r2SCAN+rVV10 run on K2ScUTe4 (P2/m) finished: density of states effective mass for electrons = 1.1 mₑ, effective density of states for electrons at T = 300 K = 2.7e+19 cm⁻³, energy separation to the next conduction band of the same spin = 0.04 eV, m_h = 1.5 mₑ, m*_DOS,h = 4.0 mₑ, effective density of states in the valence band at 300 K = 2e+20 cm⁻³
DFT-r2SCAN run on tetragonal Mg4RhAg (P4/mmm, tetragonal) finished: d_NN(Mg–Rh) = 2.69 angstrom, d_NN(Mg–Ag) = 2.83 angstrom
DFT-r2SCAN run on hexagonal YAuIn (P-62m, hexagonal) (remark: metallic, and in good metals electrons carry most of the heat) finished: bulk-to-shear modulus ratio = 2.07, longitudinal elastic wave velocity (v_l) = 3.97 km/s, S-wave velocity V_S = 2.15 km/s, mean sound speed = 2.40 km/s, Debye temperature = 252 K, κ_L,min = 0.57 W/mK
r2SCAN+U+rVV10 run on rhombohedral MnGe3I8 (R-3m, rhombohedral) finished: band center ε_5p − E_VBM of occupied I states = -2.07 eV
DFT-PBEsol run on tetragonal CdPbSb2 (I-42d, tetragonal) finished: frequency of the lowest Γ-point optical mode (negative values denote imaginary frequencies) = 26.61 cm^-1
DD-RSH-CAM run on YScO3 (P63cm), Zr on Sc's site finished: charge-state transition level (0/1+) referenced to the VBM = 5.15 eV, charge-state transition level (0/1+) under the CBM = 1.30 eV, charge-state transition level (1-/0) referenced to the VBM = 5.73 eV, charge-state transition level (1-/0) under the CBM = 0.72 eV
DFT-r2SCAN run on Rb2NaPu3O12 (R-3m) finished: magnetization = 0.037 T
DFT-r2SCAN run on tetragonal Ni12RhGe3 (P4/mmm, tetragonal) finished: density of states at the Fermi energy = 0.77 per eV per atom
DFT-r2SCAN run on tetragonal TiSnO4 (I4_1md, tetragonal) finished: effective mass of electrons = 1.10 mₑ
DFT-r2SCAN run on YIrAs (I41md) finished: bare intraband plasma frequency ħω_p = 3.37 eV, smallest eigenvalue of the unscreened plasma frequency tensor = 2.26 eV, first (lowest) plasmon energy = 15.20 eV, solar-weighted absorptance of an optically thick sample = 50 %, visible light transmittance of a 10 nm film = 28 %, width of the hyperbolic region = 0.00 eV
MACE-MPA-0 (machine-learned potential) run on hexagonal Pd2AsTe (P-6m2, hexagonal) finished: ΔE_f = -0.31 eV per atom
DFT-r2SCAN run on cubic YHf3 (Pm-3m, cubic) finished: calculated band-gap energy = 0.00 eV
DFT-r2SCAN run on cubic YbB12 (Fm-3m, cubic) finished: lightness (L*) = 65, colour parameter a* = 1, b* = 2, chroma (C*_ab) = 3
PET-MAD-S 1.6 (machine-learned potential) run on In3Ga5C6 (Pm) finished: frequency of the lowest Γ-point optical mode (negative values denote imaginary frequencies) = 55.86 cm^-1
r2SCAN+rVV10 run on monoclinic Tl3Y2SbSe6 (C2/m, monoclinic) finished: hole effective mass at 7 degrees from the crystallographic c direction = 0.28 mₑ, hole mass 7° off the bc-plane normal = 0.50 mₑ, m_h* along b = 0.55 mₑ
DFT-r2SCAN run on orthorhombic NiAl3 (Pnma, orthorhombic) finished: density of states at the Fermi energy = 0.26 per eV per atom
r2SCAN+rVV10 and r2SCAN run on suredaite (PbSnS3) finished: main Raman peak position = 311 cm^-1, percent area of the most intense Raman band = 41, absolute Raman scattering efficiency of the strongest line = 7200 ×10⁻⁹ per cm per sr, Raman scattering efficiency integrated over the whole spectrum = 17000 ×10⁻⁹ per cm per sr, average high-frequency dielectric constant ε_∞ = 8.83
r2SCAN+rVV10 with HSE06 band edges run on Pnma SrSnO3(010) on Fm-3m MgO(100) finished: valence band offset ΔE_v (positive if lower in MgO) = -0.176 eV, conduction band offset ΔE_c (positive if lower in MgO) = -3.30 eV
r2SCAN+rVV10 run on monoclinic Cs2MgGeTe4 (C2/c, monoclinic) finished: total magnetic moment per atom = 0.00 μB/atom
DFT-r2SCAN run on orthorhombic BaNiCrS3 (Cmcm, orthorhombic) finished: magnitude of the Ni quadrupole coupling constant = 36.2 MHz, highest zero-field quadrupole resonance frequency of the Ni nuclei = 18.1 MHz, main component V_zz of the EFG tensor at Cr = 1.49 ×10²¹ V/m², asymmetry parameter of the electric field gradient at Cr = 0.44, magnitude of the Cr quadrupole coupling constant = 5.40 MHz, highest zero-field quadrupole resonance frequency of the Cr nuclei = 2.78 MHz
DFT-r2SCAN run on K3IrF7 (Cm) finished: VBM offset between the two spin channels = 0.27 eV, opposite-spin CBM relative to the overall CBM = 2.51 eV
DFT-r2SCAN run on (110) tetragonal Cs2K surface (P4_2/mnm, tetragonal) finished: surface energy σ = 0.08 J m-2
DFT-HSE06 run on orthorhombic Li2Mg (Cmcm, orthorhombic) finished: frequency of the lowest Γ-point optical mode (negative values denote imaginary frequencies) = 69.62 cm^-1
DFT-r2SCAN run on tetragonal Y5Au2Sn (I4/mcm, tetragonal) finished: DOS at E_F with SOC = 0.96 per eV per atom
DFT-PBEsol run on hexagonal Au5Ag (P-62m, hexagonal), applied [0001]–[11-20] shear of +2.25% finished: frequency of the lowest Γ-point optical mode (negative values denote imaginary frequencies) = 46.83 cm^-1
r2SCAN+rVV10 run on Pb3O4 (P42/mbc) finished: ΔE_f = -1.20 eV per atom; vs measured: formation enthalpy -718.4 kJ/mol (298.15 K)
DFT-r2SCAN run on Ca2YBiO6 (R3) finished: electron Fröhlich parameter α_e = 2.06, polaron binding energy E_pol (electron) = 140 meV, polaron-renormalized electron effective mass = 1.1 mₑ, hole–LO-phonon Fröhlich coupling α_h = 6.27, mean energy of the longitudinal polar phonons = 66 meV
a learned potential, quasi-harmonic to first order, on a structure that the potential relaxed and DFT didn't run on rhombohedral Al4B6O15 (R3, rhombohedral) finished: MLIP-predicted c-axis CTE at 300 K = 0.0 ppm/°C
r2SCAN+U+rVV10 run on CsZn2MnI8 (R-3) finished: total magnetic moment per atom = 0.34 μB/atom
DFT-r2SCAN run on tetragonal PtAg4Zn5 (P4/mmm, tetragonal) finished: bare intraband plasma frequency ħω_p = 8.09 eV, smallest eigenvalue of the unscreened plasma frequency tensor = 7.90 eV, localized surface plasmon resonance quality factor −ε_1/ε_2 at 633 nm = 1.4, solar-weighted absorptance of an optically thick sample = 21 %, visible light transmittance of a 10 nm film = 35 %, width of the hyperbolic region = 0.00 eV
DFT-r2SCAN run on hexagonal Sr2NiAgAs2 (P-6m2, hexagonal) finished: mean imaginary part of the interband dielectric function from 800 to 2500 nm = 9.9
DFT-r2SCAN run on orthorhombic Ni6In2AlSn3 (Pmm2, orthorhombic) finished: average Ni Bader charge = -0.51 e, average In Bader charge = 0.33 e, average Al Bader charge = 1.43 e, average Sn Bader charge = 0.33 e